Calculated properties

formula, space group, theory, PBEsol frequency of the lowest zone-center optical mode (imaginary given as negative) [cm⁻¹], "ω_max(Γ) (PBEsol, no NAC) [cm⁻¹]", "lowest phonon frequency at cell-doubling q-points (PBEsol, negative if imaginary) [cm⁻¹]", "GGA-PBEsol frequency of the leading phonon instability (negative, 0 if absent) [cm⁻¹]", highest phonon frequency calculated with PBEsol [cm⁻¹]
tetragonal Ca2Cu6As5, No. 139, "PBEsol, harmonic", -49, 221, -54, -54, 233